{"compound": "discandium trisulfide (Sc2S3)", "space_group": "C2/c, No. 15", "method": "HSE06 + spin-orbit coupling", "undoped Seebeck coefficient (900 K) [μV/K]": -409}
{"compound": "Ag2Mo2O7", "space_group": "P-1", "method": "r2SCAN + spin-orbit coupling", "undoped Seebeck coefficient (best conducting, 900 K) [μV/K]": -399, "undoped Seebeck coefficient (second, 900 K) [μV/K]": -318, "undoped Seebeck coefficient (third, 900 K) [μV/K]": -159}
{"compound": "AlGaAg2Te4", "space_group": "I-4, No. 82", "method": "HSE06 + spin-orbit coupling", "undoped Seebeck coefficient (a, 900 K) [μV/K]": -409, "undoped Seebeck coefficient (c, 900 K) [μV/K]": -349}
{"compound": "orthorhombic inverse perovskite Ca3SiO", "space_group": "Pnma, No. 62", "method": "HSE06 + spin-orbit coupling", "undoped Seebeck coefficient (600 K) [μV/K]": 43, "undoped Seebeck coefficient (900 K) [μV/K]": 57}
{"compound": "NiTa2Se7", "space_group": "C2/m, No. 12", "method": "r2SCAN + spin-orbit coupling", "remark": "The undoped crystal's own electrons and holes change the coefficient by 10 μV/K or more up to 10²⁰ per cm³ at 300 K, up to 10²¹ at 600 K and up to 10²¹ at 900 K, and the second set's often at heavier doping and lower temperature too. Those values, of which some even have their sign reversed, hang on the overlap, and on giving electrons and holes the same relaxation time. r2SCAN can close a real gap. HSE06 gives these bands no gap", "undoped Seebeck coefficient (300 K) [μV/K]": -6, "undoped Seebeck coefficient (600 K) [μV/K]": 1, "undoped Seebeck coefficient (900 K) [μV/K]": 5}
{"compound": "MgZn2P2", "space_group": "P-3m1", "method": "HSE06 + spin-orbit coupling", "undoped Seebeck coefficient (a, 600 K) [μV/K]": -601, "undoped Seebeck coefficient (a, 900 K) [μV/K]": -422, "undoped Seebeck coefficient (c, 600 K) [μV/K]": -558, "undoped Seebeck coefficient (c, 900 K) [μV/K]": -319}
{"compound": "Sr2Sb2O2Te3", "space_group": "C2/m, No. 12", "method": "r2SCAN + spin-orbit coupling", "remark": "The undoped crystal's own electrons and holes change the coefficient by 10 μV/K or more up to 10¹⁹ per cm³ at 600 K and up to 10¹⁹ at 900 K, and the second set's often at heavier doping and lower temperature too. Those values hang on the gap, and on giving electrons and holes the same relaxation time. r2SCAN usually makes a gap too narrow. HSE06 gives these bands a gap of 0.53 eV", "undoped Seebeck coefficient (300 K) [μV/K]": 40}
{"compound": "dirubidium trisulfide (Rb2S3)", "space_group": "Cmc2_1, No. 36", "method": "r2SCAN + spin-orbit coupling", "undoped Seebeck coefficient (a, 900 K) [μV/K]": -924, "undoped Seebeck coefficient (b, 900 K) [μV/K]": -591, "undoped Seebeck coefficient (c, 900 K) [μV/K]": -775}
{"compound": "NbAu3Te2Se2", "space_group": "Cmm2, No. 35", "method": "r2SCAN + spin-orbit coupling", "remark": "The undoped crystal's own electrons and holes change the coefficient by 10 μV/K or more up to 10¹⁸ per cm³ at 900 K, and the second set's often at heavier doping and lower temperature too. Those values hang on the gap, and on giving electrons and holes the same relaxation time. r2SCAN usually makes a gap too narrow. HSE06 gives these bands a gap of 1.46 eV", "undoped Seebeck coefficient (a, 600 K) [μV/K]": 516, "undoped Seebeck coefficient (a, 900 K) [μV/K]": 429, "undoped Seebeck coefficient (b, 600 K) [μV/K]": 534, "undoped Seebeck coefficient (b, 900 K) [μV/K]": 468, "undoped Seebeck coefficient (c, 600 K) [μV/K]": 303, "undoped Seebeck coefficient (c, 900 K) [μV/K]": 318}
{"compound": "SrIr2B2", "space_group": "Fddd", "method": "HSE06 + spin-orbit coupling", "undoped Seebeck coefficient (c, 300 K) [μV/K]": 36, "undoped Seebeck coefficient (c, 600 K) [μV/K]": 71, "undoped Seebeck coefficient (c, 900 K) [μV/K]": 94}
{"compound": "Ge2Sb2Se5", "space_group": "P-3m1, No. 164", "method": "r2SCAN + spin-orbit coupling", "remark": "The undoped crystal's own electrons and holes change the coefficient by 10 μV/K or more up to 10²⁰ per cm³ at 300 K, up to 10²⁰ at 600 K and up to 10²⁰ at 900 K, and the second set's often at heavier doping and lower temperature too. Those values, of which some even have their sign reversed, hang on the overlap, and on giving electrons and holes the same relaxation time. r2SCAN can close a real gap. HSE06 gives these bands no gap", "undoped Seebeck coefficient (300 K) [μV/K]": -3, "undoped Seebeck coefficient (600 K) [μV/K]": -19, "undoped Seebeck coefficient (900 K) [μV/K]": -29}
{"compound": "ThCu2Si2", "space_group": "I4/mmm", "method": "r2SCAN + spin-orbit coupling", "remark": "The undoped crystal's own electrons and holes change the coefficient by 10 μV/K or more up to 10²¹ per cm³ at 300 K, up to 10²¹ at 600 K and up to 10²¹ at 900 K, and the second set's often at heavier doping and lower temperature too. Those values, of which some even have their sign reversed, hang on the overlap, and on giving electrons and holes the same relaxation time. r2SCAN can close a real gap", "undoped Seebeck coefficient (a, 300 K) [μV/K]": 1, "undoped Seebeck coefficient (a, 600 K) [μV/K]": 1, "undoped Seebeck coefficient (a, 900 K) [μV/K]": -1, "undoped Seebeck coefficient (c, 300 K) [μV/K]": 10, "undoped Seebeck coefficient (c, 600 K) [μV/K]": 5, "undoped Seebeck coefficient (c, 900 K) [μV/K]": -8}
{"compound": "NbSe2Br2", "space_group": "C2/m, No. 12", "method": "HSE06 + spin-orbit coupling", "undoped Seebeck coefficient (900 K) [μV/K]": -526}
{"compound": "BaRh2Ge2", "space_group": "I4/mmm", "method": "r2SCAN + spin-orbit coupling", "remark": "The undoped crystal's own electrons and holes change the coefficient by 10 μV/K or more up to 10²¹ per cm³ at 300 K, up to 10²¹ at 600 K and up to 10²¹ at 900 K, and the second set's often at heavier doping and lower temperature too. Those values, of which some even have their sign reversed, hang on the overlap, and on giving electrons and holes the same relaxation time. HSE06 gives these bands no gap", "undoped Seebeck coefficient (300 K) [μV/K]": -1, "undoped Seebeck coefficient (600 K) [μV/K]": -3, "undoped Seebeck coefficient (900 K) [μV/K]": -5}
{"compound": "TeSe2", "space_group": "P2_1, No. 4", "method": "HSE06 + spin-orbit coupling", "undoped Seebeck coefficient (best conducting, 600 K) [μV/K]": 440, "undoped Seebeck coefficient (best conducting, 900 K) [μV/K]": 304, "undoped Seebeck coefficient (second, 600 K) [μV/K]": -78, "undoped Seebeck coefficient (third, 600 K) [μV/K]": 406, "undoped Seebeck coefficient (third, 900 K) [μV/K]": 280}
{"compound": "AuCsSe3", "space_group": "C2/c, No. 15", "method": "r2SCAN + spin-orbit coupling", "remark": "The undoped crystal's own electrons and holes change the coefficient by 10 μV/K or more up to 10¹⁸ per cm³ at 900 K, and the second set's often at heavier doping and lower temperature too. Those values hang on the gap, and on giving electrons and holes the same relaxation time. r2SCAN usually makes a gap too narrow. HSE06 gives these bands a gap of 1.71 eV", "undoped Seebeck coefficient (best conducting, 600 K) [μV/K]": -484, "undoped Seebeck coefficient (best conducting, 900 K) [μV/K]": -300, "undoped Seebeck coefficient (second, 600 K) [μV/K]": -394, "undoped Seebeck coefficient (second, 900 K) [μV/K]": -265, "undoped Seebeck coefficient (third, 600 K) [μV/K]": 31, "undoped Seebeck coefficient (third, 900 K) [μV/K]": -1}
{"compound": "PdLaAs", "space_group": "P6_3/mmc, No. 194", "method": "r2SCAN + spin-orbit coupling", "remark": "The undoped crystal's own electrons and holes change the coefficient by 10 μV/K or more up to 10²⁰ per cm³ at 300 K, up to 10²⁰ at 600 K and up to 10²⁰ at 900 K, and the second set's often at heavier doping and lower temperature too. Those values, of which some even have their sign reversed, hang on the overlap, and on giving electrons and holes the same relaxation time. r2SCAN can close a real gap. HSE06 gives these bands no gap", "undoped Seebeck coefficient (300 K) [μV/K]": -8, "undoped Seebeck coefficient (600 K) [μV/K]": -1}
{"compound": "CuScHfSe4", "space_group": "Imma", "method": "HSE06 + spin-orbit coupling", "undoped Seebeck coefficient (c, 300 K) [μV/K]": -123, "undoped Seebeck coefficient (c, 600 K) [μV/K]": -28, "undoped Seebeck coefficient (c, 900 K) [μV/K]": 14}
{"compound": "NiN2Se2", "space_group": "C2/m, No. 12", "method": "HSE06 + spin-orbit coupling", "undoped Seebeck coefficient (600 K) [μV/K]": -27, "undoped Seebeck coefficient (900 K) [μV/K]": -50}
{"compound": "cadmoselite (cadmium(II) selenide)", "method": "r2SCAN + spin-orbit coupling", "remark": "The undoped crystal's own electrons and holes change the coefficient by 10 μV/K or more up to 10¹⁸ per cm³ at 900 K, and the second set's often at heavier doping and lower temperature too. Those values hang on the gap, and on giving electrons and holes the same relaxation time. r2SCAN usually makes a gap too narrow. HSE06 gives these bands a gap of 1.45 eV", "undoped Seebeck coefficient (a, 600 K) [μV/K]": -684, "undoped Seebeck coefficient (a, 900 K) [μV/K]": -454, "undoped Seebeck coefficient (c, 600 K) [μV/K]": -719, "undoped Seebeck coefficient (c, 900 K) [μV/K]": -476}
{"compound": "Cu2GaAlSe4", "space_group": "I-4", "method": "r2SCAN + spin-orbit coupling", "remark": "The undoped crystal's own electrons and holes change the coefficient by 10 μV/K or more up to 10¹⁸ per cm³ at 900 K, and the second set's often at heavier doping and lower temperature too. Those values hang on the gap, and on giving electrons and holes the same relaxation time. r2SCAN usually makes a gap too narrow. HSE06 gives these bands a gap of 1.73 eV", "undoped Seebeck coefficient (600 K) [μV/K]": -605, "undoped Seebeck coefficient (900 K) [μV/K]": -406}
{"compound": "GeIr2Se5", "space_group": "P2/m, No. 10", "method": "r2SCAN + spin-orbit coupling", "remark": "The undoped crystal's own electrons and holes change the coefficient by 10 μV/K or more up to 10¹⁸ per cm³ at 600 K and up to 10¹⁹ at 900 K, and the second set's often at heavier doping and lower temperature too. Those values, of which some even have their sign reversed, hang on the gap, and on giving electrons and holes the same relaxation time. r2SCAN usually makes a gap too narrow. HSE06 gives these bands a gap of 1.30 eV", "undoped Seebeck coefficient (best conducting, 600 K) [μV/K]": -296, "undoped Seebeck coefficient (best conducting, 900 K) [μV/K]": -223, "undoped Seebeck coefficient (second, 600 K) [μV/K]": -468, "undoped Seebeck coefficient (second, 900 K) [μV/K]": -305, "undoped Seebeck coefficient (third, 600 K) [μV/K]": 604, "undoped Seebeck coefficient (third, 900 K) [μV/K]": 415}
{"compound": "CaZn3O4", "space_group": "Amm2", "method": "r2SCAN + spin-orbit coupling", "undoped Seebeck coefficient (900 K) [μV/K]": -769}
{"compound": "beta-magnesium silver antimonide", "space_group": "P4/nmm, No. 129", "method": "HSE06 + spin-orbit coupling", "undoped Seebeck coefficient (a, 300 K) [μV/K]": 10, "undoped Seebeck coefficient (a, 600 K) [μV/K]": 19, "undoped Seebeck coefficient (a, 900 K) [μV/K]": 25, "undoped Seebeck coefficient (c, 300 K) [μV/K]": -2, "undoped Seebeck coefficient (c, 600 K) [μV/K]": -5, "undoped Seebeck coefficient (c, 900 K) [μV/K]": -8}
{"compound": "CuYBaTe3", "space_group": "Cmcm, No. 63", "method": "HSE06 + spin-orbit coupling", "undoped Seebeck coefficient (900 K) [μV/K]": -20}
{"compound": "Dy2NiAs2", "space_group": "P63/mmc", "method": "DFT-HSE06", "undoped Seebeck coefficient (a, 300 K) [μV/K]": -10, "undoped Seebeck coefficient (a, 600 K) [μV/K]": -18, "undoped Seebeck coefficient (a, 900 K) [μV/K]": -20, "undoped Seebeck coefficient (c, 300 K) [μV/K]": -13, "undoped Seebeck coefficient (c, 600 K) [μV/K]": -31, "undoped Seebeck coefficient (c, 900 K) [μV/K]": -49}
{"compound": "anti-K2NiF4-type Ca4Sb2O", "method": "r2SCAN + spin-orbit coupling", "undoped Seebeck coefficient (600 K) [μV/K]": -196, "undoped Seebeck coefficient (900 K) [μV/K]": -133}
{"compound": "Rb2TeSe2", "space_group": "Cmc21", "method": "r2SCAN + spin-orbit coupling", "remark": "The undoped crystal's own electrons and holes change the coefficient by 10 μV/K or more up to 10¹⁹ per cm³ at 900 K, and the second set's often at heavier doping and lower temperature too. Those values hang on the gap, and on giving electrons and holes the same relaxation time. r2SCAN usually makes a gap too narrow. HSE06 gives these bands a gap of 1.41 eV", "undoped Seebeck coefficient (600 K) [μV/K]": -505, "undoped Seebeck coefficient (900 K) [μV/K]": -393}
{"compound": "InCuY2S4", "space_group": "Cmcm, No. 63", "method": "r2SCAN + spin-orbit coupling", "remark": "The undoped crystal's own electrons and holes change the coefficient by 10 μV/K or more up to 10¹⁸ per cm³ at 900 K, and the second set's often at heavier doping and lower temperature too. Those values hang on the gap, and on giving electrons and holes the same relaxation time. r2SCAN usually makes a gap too narrow. HSE06 gives these bands a gap of 1.35 eV", "undoped Seebeck coefficient (600 K) [μV/K]": -110, "undoped Seebeck coefficient (900 K) [μV/K]": -130}
{"compound": "MgY2Ge2", "space_group": "P4/mbm, No. 127", "method": "r2SCAN + spin-orbit coupling", "remark": "The undoped crystal's own electrons and holes change the coefficient by 10 μV/K or more up to 10²¹ per cm³ at 300 K, up to 10²¹ at 600 K and up to 10²¹ at 900 K, and the second set's often at heavier doping and lower temperature too. Those values hang on the overlap, and on giving electrons and holes the same relaxation time. r2SCAN can close a real gap. HSE06 gives these bands no gap", "undoped Seebeck coefficient (300 K) [μV/K]": 2, "undoped Seebeck coefficient (600 K) [μV/K]": 4, "undoped Seebeck coefficient (900 K) [μV/K]": 7}